Calculated properties

Crystal  Symmetry  System  Theory  Remark  Total spin moment per cell [μB]  Maximum site-projected spin moment [μB]
CsSc2F7  Cmmm  titanium replacing scandium, sublattice concentration 1/8  PBEsol+U  -  1  0.723
Cs2GeF2Cl4  I4/mmm  gallium replacing germanium, sublattice concentration 1/4  DFT (LDA)  doubtful  0.000  0.000
Hf2Sn2S5Se3  P3m1  arsenic replacing sulfur (site 4 of 5), sublattice concentration 1/15  vdW-DF-cx  doubtful  0.001  0.000
MgZn3S2Te2  Pm  arsenic replacing tellurium (next to 2 Mg and 2 Zn), doped with 12.5% arsenic  DFT-r2SCAN  doubtful: the moment doesn't fit the electron count, so bands are partly filled on this k-mesh  0.786  0.228